DFT results

At the PET-MAD-S 1.6+D3(BJ) (machine-learned potential) level, rhombohedral CdPtH6 [R-3m] shows a volume of the conventional unit cell (hexagonal axes, Z = 3) of 274.9 Å³ and a volume per atom of 11.45 Å³.
According to GGA-PBEsol, IrWO5 [Amm2] has a cell volume (14 atoms) of 180.6 Å³.
At the GGA-PBEsol level, monoclinic BaLaI5 [C2/c] shows a conventional cell volume (28 atoms) of 1076 Å³.
According to r2SCAN meta-GGA, tetragonal LiReAl2 [P4/mmm] has a cell volume of 57.68 Å³ and a number of formula units Z of 1.
At the r2SCAN meta-GGA level, Al5N4 [P3m1] shows a volume of the unit cell (Z = 1) of 104.8 Å³ and a volume per atom of 11.64 Å³.
At the r2SCAN+U level, CoFeF5 [Immm] shows a unit cell volume of 182.6 Å³ and a number of formula units Z of 2.
At the r2SCAN+rVV10 level, rhombohedral In3Se4 [R-3m] shows a unit cell volume (hexagonal axes, 21 atoms) of 528.8 Å³.
At the r2SCAN meta-GGA level, hexagonal V4InC2Sb [P-6m2] shows a cell volume (Z = 1) of 107.8 Å³.
According to r2SCAN+rVV10, trigonal Sn2Sb2Te2Se3 [P-3m1] has a volume of the conventional unit cell of 262.2 Å³, a number of atoms in the cell of 9 and a volume per atom of 29.13 Å³.
According to SevenNet-l3i5 (machine-learned potential), tetragonal TiNi2B2 [I4/mmm] has a unit cell volume (Z = 2) of 94.85 Å³.
According to r2SCAN meta-GGA, rhombohedral NiPdPt2 [R3m] has a unit cell volume (hexagonal axes) of 171.8 Å³ and a number of formula units Z of 3.
According to r2SCAN meta-GGA, rhombohedral Rb2O6IBr [R3m] has a unit-cell volume (hexagonal axes) of 554.1 Å³, a number of formula units Z of 3 and a volume per atom of 18.47 Å³.
At the PET-MAD-S 1.6 (machine-learned potential) level, tetragonal SrPtAl6 [P4/mmm] shows a unit cell volume (8 atoms) of 159.8 Å³.
According to r2SCAN meta-GGA, triclinic Ga10AlInP10As2 [P1] has a conventional cell volume of 511.2 Å³ and a number of formula units Z of 1.
According to GGA-PBE, wurtzite GaN [P63mc] has a unit cell volume (4 atoms) of 47.00 Å³.
At the r2SCAN meta-GGA level, Pt5Sb3 [Pbam] shows a volume of the conventional unit cell (Z = 2) of 309.9 Å³ and a volume per atom of 19.37 Å³.
At the r2SCAN+U level, KPu4Cl12 [Im-3] shows a cell volume V of 1151 Å³ and a number of atoms in the cell of 34.
According to DFT-LDA, NbP [I41md] has a conventional cell volume of 122.2 Å³ and a number of atoms in the cell of 8.
According to GGA-PBEsol, body-centered cubic potassium metal has a unit-cell volume of 142.0 Å³ and a number of atoms in the cell of 2.
At the r2SCAN meta-GGA level, ZrNbGe [I4/mmm] shows a unit-cell volume (12 atoms) of 223.4 Å³.
According to r2SCAN meta-GGA, orthorhombic VW2NbC4 [Cmmm] has a unit cell volume of 163.7 Å³ and a number of atoms in the cell of 16.
At the r2SCAN meta-GGA level, orthorhombic Pd3AgB [Amm2] shows a cell volume V of 141.8 Å³ and a number of formula units Z of 2.
According to r2SCAN+rVV10, triclinic C15H13N3O5 [P-1] has a conventional cell volume of 651.6 Å³ and a number of atoms in the cell of 72.
At the HSE06 hybrid DFT level, monoclinic HfAl2F8 [C2/m] shows a cell volume V (Z = 2) of 297.8 Å³.
At the r2SCAN+rVV10 level, orthorhombic La4PTe3 [Cmmm] shows a cell volume (Z = 2) of 515.8 Å³.
At the PBE+D3(BJ) level, trigonal SnReS2Se2 [P3m1] shows a cell volume V (Z = 2) of 249.8 Å³.
According to r2SCAN meta-GGA, triclinic CaMg15Ge16AsN31 [P1] has a cell volume of 776.3 Å³ and a number of atoms in the cell of 64.
According to DFT-LDA, trigonal CdZnSSe [P3m1] has a unit cell volume of 91.51 Å³, a number of formula units Z of 1 and a volume per atom of 22.88 Å³.
At the r2SCAN meta-GGA level, LiGaS2 [Pna21] shows a unit cell volume of 321.0 Å³, a number of atoms in the cell of 16 and a volume per atom of 20.06 Å³.
According to SevenNet-0 (machine-learned potential), tetragonal Al4AsSe3 [I4/mmm] has a unit-cell volume of 297.5 Å³, a number of atoms in the cell of 16 and a volume per atom of 18.60 Å³.
According to r2SCAN meta-GGA, tetragonal AgHf2Ti [P4/mmm] has a unit-cell volume (Z = 1) of 78.13 Å³ and a volume per atom of 19.53 Å³.
At the PET-OMat-S (machine-learned potential) level, Ti [Fm-3m] shows a cell volume of 68.93 Å³ and a number of atoms in the cell of 4.